DFT results

Q: What does r2SCAN+rVV10 give for the 119Sn Mössbauer spectrum of Sr3Sn2As4 (C2/c)?
A: The Sn isomer shift relative to CaSnO₃ or SnO₂ is 1.85 mm/s, the QS(Sn) is 0.98 mm/s, the Vzz at the Sn nucleus is -11.4 ×10²¹ V/m² and the Sn quadrupolar asymmetry parameter ηQ is 0.47.

Task: estimate the r2SCAN result for La₂NiPdSi₄ (Amm2, #38).
Answer: interband part of Im ε(ω) at a photon energy of 3 eV 12 and interband part of Im ε(ω) at a photon energy of 5 eV 8.8

Q: What does r2SCAN give for LiSr₃AlAs₂Se₂ (P2/m, #10)?
A: The V/N is 26.4 Å³ per atom.

Task: estimate the r2SCAN+rVV10 result for C₁₂H₇Cl₃ (Cc, #9).
Answer: convex hull distance ΔE_hull 190 meV per atom, cohesive energy (E_coh) 5.17 eV per atom and calculated density 1.68 g/cc

Q: What does r2SCAN give for the C-Be pair (C_As–Be_Ga) in GaAs?
A: The lowest calculated energy vs. the NN pair (charge -2, separation 4.7 Å) is -0.27 eV.

Task: estimate the HSE06+SOC result for hole transport in elpasolite-type (NH₄)₂NaAlF₆ (remark: The holes are so heavy that they may hop rather than move in bands, which the calculation assumes).
Answer: thermopower at room temperature for a doping level of 1e+18 cm⁻³ 841 uV/K, thermopower at room temperature for a doping level of 1e+19 cm⁻³ 642 uV/K, thermopower at room temperature for a doping level of 1e+20 cm⁻³ 444 uV/K and thermopower at room temperature for a doping level of 1e+21 cm⁻³ 246 uV/K

Task: estimate the r2SCAN+rVV10 result for Ag(001) on Ta2O5(111) (B-type pentoxide structure) (remark: this method failed a lab check: a work of adhesion's change between two substrates).
Answer: ideal work of separation 0.63 J m⁻², Wad (capped at 2γ_metal) 0.63 J m⁻² and contact angle (CA) 121 °

Task: estimate the r2SCAN result for Sc₄MgB₄ON₂ (R-3m, #166).
Answer: B0 186 GPa

Task: estimate the r2SCAN+rVV10 result for cubic YP (100) on a cubic LaPt₂ (111) substrate, fit 2.
Answer: closest atomic contact across the interface 2.38 Å and contact potential difference 0.112 eV

Task: estimate the r2SCAN+U result for KCa₂PuO₆ (R3, #146).
Answer: ΔHf -2.73 eV per atom

Task: estimate the G₀W₀@r2SCAN result for BiSn₂O₆ (P4₂/mnm, #136).
Answer: G0W0 band narrowing at the Fermi level (r2SCAN starting point) -13 %, r2SCAN+G0W0 occupied QP bandwidth 9.83 eV and G_0W_0(r²SCAN) QP spectral weight Z at the Fermi energy 0.58

Q: What does r2SCAN give for the (120) face of Ti3P-type Nb₃Si?
A: The surface energy σ is 2.45 J m⁻².

Task: estimate the r2SCAN result for AlB2-type MnB₂.
Answer: intraband plasma frequency 2.61 eV, rms Fermi velocity ⟨v_F²⟩^(1/2) 5.35 ×10⁵ m/s, ρλ 39.5 ×10⁻¹⁶ Ω m², minimum plasma frequency 2.60 eV, largest principal value of ωp 2.62 eV and figure of merit ρλ along the optimal transport axis 38.7 ×10⁻¹⁶ Ω m²

Q: What does G0W0 with spin-orbit coupling give for chalcopyrite ZnSnP₂?
A: The calculated Eg is 1.64 eV.
In the lab, it shows a band gap of 1.45 eV (298 K).

Q: What does r2SCAN give for the (101) face of EuRu₂Si₂ (I4/mmm, #139) (top layer half a plane of Eu, then Ru)?
A: The mean tensile surface stress (τ11 + τ22)/2 is 1.6 N/m.

Task: estimate the r2SCAN+rVV10 shifted to the HSE06 gap result for C₅H₅F₅O₂Zn (P-1, #2).
Answer: long-wavelength index of refraction 1.55, ion-clamped dielectric constant 2.41, n at 589 nm 1.57, static electronic birefringence 0.074, Δn(589 nm) 0.080 and Abbe number (νd) 46

Task: estimate the PBEsol result for HfInN2 (P4/mmm).
Answer: speed of sound (longitudinal, polycrystalline) 5.375 km/s, polycrystalline transverse sound velocity 2.736 km/s and Debye temperature (elastic) 396.3 K

Task: estimate the r2SCAN+rVV10 result for K₂CeNp₂S₆ (C2/m, #12).
Answer: convex hull distance ΔE_hull 38 meV per atom, cohesive energy (E_coh) 5.11 eV per atom, calculated density 4.60 g/cc and heat of formation with spin-orbit effects included -1.947 eV per atom

Q: What does r2SCAN give for BaSrZnWO₆ (F-43m, #216)?
A: The powder d_eff is 0.32 pm/V, the maximum second-order NLO coefficient d for co-polarized fundamental and SH waves is 0.43 pm/V, the n is 2.113 and the Miller δ is 0.008 pm/V.

Task: estimate the r2SCAN result for the (114) surface of Nb3Mo (P4/mmm).
Answer: surface energy σ 2.75 J m⁻²

Task: estimate the r2SCAN with HSE06 band edges result for an O-site vacancy (V_O) in SrGa₂Ge₂O₈ (P2₁/c, #14) (Wyckoff site 4e at 0.02, 0.08, 0.31, growth conditions giving the lowest defect formation energy) (remark: further charges may be stable).
Answer: formation energy (charge +2, Fermi level at VBM) -3.88 eV, formation energy (charge +1, Fermi level at VBM) -0.81 eV and formation energy (charge 0, Fermi level at VBM) 0.73 eV

Q: What does r2SCAN with HSE06 band edges give for a substitutional Fe impurity at the Sb site (Fe_Sb) in valentinite (Sb₂O₃) (optimal growth conditions for forming the defect) (remark: further charges may be stable)?
A: The formation energy (charge -1, Fermi level at VBM) is 2.97 eV and the formation energy (charge -2, Fermi level at VBM) is 5.88 eV.

Q: What does r2SCAN give for YMgZn₁₇ (R3m, #160)?
A: The closest Zn–Zn contact distance is 2.52 Å, the Mg–Zn nearest-neighbor distance is 2.95 Å and the Y–Zn nearest-neighbor distance is 3.11 Å.

Q: What does r2SCAN give for Sc₆Pd₅Bi (Immm, #71)?
A: The C11 is 159 GPa, the C12 is 93.6 GPa, the C13 is 78.3 GPa, the C22 is 137 GPa, the C23 is 82.8 GPa and the C33 is 138 GPa.